DFT results

With DFT-r2SCAN, we obtain for Al$_2$Cu$_2$Ca$_3$ (space group Pbcm, No. 57) a mean Bader atomic volume of calcium of 15.7 Å3, a mean Bader atomic volume of copper of 27.8 Å3 and a mean Bader atomic volume of aluminum of 28.8 Å3.
Calculations on NbN (space group P-62m, No. 189) with DFT-r2SCAN yield a mean Bader atomic volume of niobium of 12.6 Å3 and a mean Bader atomic volume of nitrogen of 10.3 Å3.
Calculations on AgRhY (space group P6$_3$/mmc, No. 194) with DFT-r2SCAN yield a mean Bader atomic volume of yttrium of 14.3 Å3, a mean Bader atomic volume of rhodium of 23.5 Å3 and a mean Bader atomic volume of silver of 20.1 Å3.
With DFT-r2SCAN, we obtain for Rh$_2$YP$_2$ (space group P4/nmm, No. 129) a mean Bader atomic volume of yttrium of 14.5 Å3, a mean Bader atomic volume of rhodium of 16.9 Å3 and a mean Bader atomic volume of phosphorus of 15.6 Å3.